Computed values

Task: estimate the r2SCAN result for the (110) surface plane of Heusler Co2MnGe (Co2MnGe-terminated, with Co2MnGe beneath).
Answer: outward relaxation of surface Co atoms relative to the slab center 0.01 Å, outward relaxation of surface Mn atoms relative to the slab center 0.03 Å and outward relaxation of surface Ge atoms relative to the slab center -0.01 Å

Q: What does r2SCAN give for calcium hafnium sulfide in Pnma?
A: The bulk/shear modulus ratio is 1.75, the P-wave velocity VP is 5.37 km/s, the sound velocity vT (shear mode) is 3.06 km/s, the mean sound speed is 3.40 km/s, the θ_Debye is 362 K and the amorphous limit of the lattice thermal conductivity is 0.82 W m⁻¹ K⁻¹.

Task: estimate the r2SCAN+U+rVV10 result for Tl3SrMn2Cl9 in P-3m1.
Answer: hull distance 58 meV per atom, density ρ 4.44 g cm⁻³ and DFT+SOC formation energy -1.618 eV per atom

Task: estimate the r2SCAN result for BaNiSn in Pnma.
Answer: interband ε2 at 3 eV 7.8 and interband ε2 at 5 eV 6.3